AlCo5 (P-62m, No. 189) | PBEsol | unit cell volume 64.21 Å³ | number of atoms in the cell 6
AlSb (F-43m) | LDA | unit cell volume 227.7 Å³ | number of formula units Z 4 | volume per atom 28.46 Å³
D019 InTi3 (P6_3/mmc, No. 194) | r²SCAN | unit cell volume (8 atoms) 143.8 Å³ | volume per atom 17.97 Å³
Zr2ScMg (P4mm, No. 99) | MS0 | unit cell volume 93.45 Å³ | number of atoms in the cell 4
GaBr2I (P6_3/mmc, No. 194) | HSE06 (remark: doubtful: it relaxed to a cell whose proportions differ from the given one's by over 8%) | unit cell volume 349.7 Å³ | number of atoms in the cell 8
B3 ZnO | r²SCAN+rVV10 | unit cell volume (Z = 4) 93.52 Å³
InBr2I (P6_3/mmc, No. 194) | r²SCAN | unit cell volume (Z = 2) 382.5 Å³ | volume per atom 47.82 Å³
Al3Zr2 (Fdd2, No. 43) | PET-OMat-S (machine-learned potential) | unit cell volume 750.9 Å³ | number of atoms in the cell 40 | volume per atom 18.77 Å³
ZnMg5N4 (Pmmn, No. 59) | HSE06 | unit cell volume 242.6 Å³ | number of atoms in the cell 20
Ni2Y2CGe2 (C2/m, No. 12) | PET-MAD-S 1.6 (machine-learned potential) | unit cell volume (14 atoms) 225.8 Å³
Ni12Au7Ga4 (C2/m) | r²SCAN | unit cell volume 641.7 Å³ | number of formula units Z 2 | volume per atom 13.95 Å³
Ag (Fm-3m) | PBE | unit cell volume 71.70 Å³ | number of atoms in the cell 4
SeBr2 (Pnn2, No. 34) | r²SCAN+D4 | unit cell volume (6 atoms) 187.5 Å³
TmPt3 (Pm-3m) | r²SCAN | unit cell volume 66.72 Å³ | number of atoms in the cell 4
NbScO4 (Cmc2_1, No. 36) | r²SCAN | unit cell volume (Z = 4) 304.2 Å³
ThMg2 (Fd-3m) | r²SCAN | unit cell volume (Z = 8) 626.4 Å³
C6H2Cl4 (P2_1/c, No. 14) | PET-MAD-S 1.6+D3(BJ) (machine-learned potential) (remark: doubtful: it relaxed to a cell whose proportions differ from the given one's by over 8%) | unit cell volume 382.9 Å³ | number of formula units Z 2
V5Si3 (I4/mcm, No. 140) | r²SCAN | unit cell volume (Z = 4) 410.6 Å³
CuCdO2 (I-42d, No. 122) | PBEsol | unit cell volume (16 atoms) 216.2 Å³
SnPtBaO4 (Pnma, No. 62) | r²SCAN | unit cell volume (28 atoms) 463.7 Å³ | volume per atom 16.56 Å³
Ni3Rh5 (I-4m2, No. 119) | MACE-MPA-0 (machine-learned potential) | unit cell volume 210.8 Å³ | number of atoms in the cell 16 | volume per atom 13.17 Å³
TiSrO3 (R-3c, No. 167) | PBEsol | unit cell volume (hexagonal axes) 352.8 Å³ | number of atoms in the cell 30
ThSiTe (Cmmm, No. 65) | r²SCAN+rVV10 | unit cell volume (12 atoms) 357.7 Å³ | volume per atom 29.81 Å³
C15H10N2O (P-1, No. 2) | r²SCAN+rVV10 | unit cell volume (56 atoms) 554.4 Å³ | volume per atom 9.900 Å³